Computed values

compound	space group	method	remark	result
rhombohedral CuScS<sub>2</sub>	R-3m	r2SCAN	-	volume of the unit cell (hexagonal axes) 260.8 Å³; number of atoms in the cell 12
simple cubic Bi	Pm-3m	LDA	-	volume of the unit cell 32.79 Å³; number of atoms in the cell 1
HgZnSe2	P3m1	PBEsol	-	volume of the unit cell 102.3 Å³; number of formula units Z 1; volume per atom 25.58 Å³
wurtzite ZnS	-	PBEsol	-	volume of the unit cell (Z = 2) 76.70 Å³
tetragonal Zn<sub>2</sub>GeSiN<sub>4</sub>	I-42m	r2SCAN	-	volume of the unit cell 171.3 Å³; number of formula units Z 2
monoclinic AsTe<sub>2</sub>	P2<sub>1</sub>/c	r²SCAN+rVV10	-	volume of the unit cell (Z = 8) 750.0 Å³; volume per atom 31.25 Å³
orthorhombic IrAuGe<sub>2</sub>	Pmn2<sub>1</sub>	PBEsol	-	volume of the unit cell 132.9 Å³; number of atoms in the cell 8
monoclinic NaLi<sub>3</sub>Be<sub>2</sub>S<sub>4</sub>	Cm	PET-OMAD-S (machine-learned potential)	-	volume of the unit cell 309.1 Å³; number of formula units Z 2; volume per atom 15.46 Å³
trigonal TaNb<sub>2</sub>VC<sub>2</sub>	P3m1	MACE-MPA-0 (machine-learned potential)	-	volume of the unit cell (Z = 1) 79.67 Å³
Mg6CoNiAu4	I4/mmm	PBEsol	doubtful: it relaxed to a cell whose proportions differ from the given one's by over 8%	volume of the unit cell 384.0 Å³; number of atoms in the cell 24; volume per atom 16.00 Å³
Tl4Nb2S11	P-1	PBE	-	volume of the unit cell (34 atoms) 965.3 Å³
cubic K<sub>2</sub>TeCl<sub>6</sub>	-	PBEsol	-	volume of the unit cell 1023 Å³; number of atoms in the cell 36
orthorhombic Ir<sub>2</sub>AuZn<sub>3</sub>	Cmmm	HSE06	-	volume of the unit cell (Z = 2) 170.0 Å³
trigonal GeHfCSn	P3m1	r2SCAN	-	volume of the unit cell (4 atoms) 78.18 Å³; volume per atom 19.55 Å³
HfFeCu2	R3m	r2SCAN	-	volume of the unit cell (hexagonal axes, 36 atoms) 500.8 Å³; volume per atom 13.91 Å³
orthorhombic MgZnSiS<sub>4</sub>	Imma	r2SCAN	-	volume of the unit cell (Z = 4) 512.2 Å³